First-principles data

At the PBE level, C$_{5}$Si$_{4}$Ti (P3m1) shows a volume of the conventional unit cell of 106.1 Å³ and a number of atoms in the cell of 10.
According to SevenNet-0+D3(BJ) (machine-learned potential), MgO$_{2}$Sn (P4mm) has a volume of the conventional unit cell of 64.20 Å³ and a number of atoms in the cell of 4.
According to r2SCAN+rVV10, N$_{2}$O$_{7}$Pt (P-1) has a volume of the conventional unit cell of 990.4 Å³ and a number of formula units Z of 8.
At the r2SCAN level, Ag$_{8}$Rh (I4/mmm) shows a volume of the conventional unit cell of 302.8 Å³ and a number of formula units Z of 2.
According to r2SCAN, InCu₂BSe₄ (I-4) has a volume of the conventional unit cell (Z = 2) of 329.3 Å³.
According to r2SCAN, Co$_{2}$WY$_{2}$ (Immm) has a volume of the conventional unit cell (10 atoms) of 186.3 Å³.
According to r2SCAN, LaNaO$_{6}$Sn$_{2}$ (Imm2) has a volume of the conventional unit cell (20 atoms) of 257.4 Å³.
At the PET-OMat-S+D3(BJ) (machine-learned potential) level, Hf3Zr2SSe9 (Cm) shows a volume of the conventional unit cell (30 atoms) of 722.3 Å³ and a volume per atom of 24.08 Å³.